First-principles data

Task: estimate the r2SCAN meta-GGA result for Na2UTe2O10 (C2/m).
Answer: isochoric heat capacity (50 K) 54 J/(mol K), isochoric heat capacity (100 K) 135 J/(mol K), isochoric heat capacity (200 K) 234 J/(mol K), isochoric heat capacity (298 K) 285 J/(mol K), isochoric heat capacity (600 K) 345 J/(mol K) and isochoric heat capacity (1000 K) 363 J/(mol K)

Task: estimate the r2SCAN meta-GGA result for ZrNi4Zn (F-43m).
Answer: energy above hull 0.0 meV/atom, cohesive energy 4.70 eV/atom, states at Fermi level 0.57 per eV per atom, unenhanced Sommerfeld coefficient 8.10 mJ/(mol K²) and density 8.60 g/cm³

Task: estimate the r2SCAN, quasi-harmonic to first order, at constant pressure, with the electrons' part, if any result for LuYCo4 (Immm).
Answer: heat capacity at constant pressure at 300 K by r2SCAN 143.4 J/(mol K)

Task: estimate the r2SCAN meta-GGA result for Mg5Zr4 (I4/mmm).
Answer: energy above hull 33 meV/atom, cohesive energy 3.47 eV/atom, states at Fermi level 0.52 per eV per atom, unenhanced Sommerfeld coefficient 10.89 mJ/(mol K²) and density 3.94 g/cm³

Task: estimate the PBEsol+DMFT result for Nb6FeAs2 (P-62m).
Answer: electronic heat capacity coefficient γ 19.377 mJ/(mol K²)

Task: estimate the PBEsol+DMFT result for VSe2 (R3m) (at a pressure of 0.5 GPa).
Answer: electronic heat capacity coefficient γ 14.268 mJ/(mol K²)

Task: estimate the r2SCAN meta-GGA result for ThCuSi (P-6m2).
Answer: energy above hull 0.0 meV/atom, cohesive energy 5.51 eV/atom, states at Fermi level 0.60 per eV per atom, unenhanced Sommerfeld coefficient 4.26 mJ/(mol K²), density 8.87 g/cm³ and formation energy with spin-orbit coupling -0.687 eV/atom

Task: estimate the r2SCAN meta-GGA result for Au5Zn4 (P63/mcm).
Answer: energy above hull 25 meV/atom, cohesive energy 2.74 eV/atom, states at Fermi level 0.26 per eV per atom, unenhanced Sommerfeld coefficient 5.58 mJ/(mol K²), density 14.34 g/cm³ and formation energy with spin-orbit coupling -0.193 eV/atom

Task: estimate the r2SCAN+rVV10 result for TlCeBr6 (R-3).
Answer: energy above hull 88 meV/atom, cohesive energy 3.24 eV/atom, states at Fermi level 0.31 per eV per atom, unenhanced Sommerfeld coefficient 5.84 mJ/(mol K²), density 5.14 g/cm³ and formation energy with spin-orbit coupling -1.281 eV/atom

Task: estimate the r2SCAN meta-GGA result for Mg2Ge (P4/nmm).
Answer: energy above hull 129 meV/atom, cohesive energy 2.66 eV/atom, states at Fermi level 0.27 per eV per atom, unenhanced Sommerfeld coefficient 1.92 mJ/(mol K²) and density 3.30 g/cm³
In experiments on Mg2Ge (antifluorite, Fm-3m), the density is 3.08 g/cm³.

Q: What does r2SCAN+rVV10 give for C3H4KN7O (P21)?
A: The vibrational entropy (50 K) is 24 J/(mol K), the vibrational entropy (100 K) is 72 J/(mol K), the vibrational entropy (200 K) is 150 J/(mol K), the vibrational entropy (298 K) is 211 J/(mol K), the vibrational entropy (600 K) is 368 J/(mol K) and the vibrational entropy (1000 K) is 523 J/(mol K).

Q: What does r2SCAN meta-GGA give for Sc2CuGe (P21/m)?
A: The energy above hull is 67 meV/atom, the cohesive energy is 4.58 eV/atom, the states at Fermi level is 0.60 per eV per atom, the unenhanced Sommerfeld coefficient is 5.68 mJ/(mol K²) and the density is 5.10 g/cm³.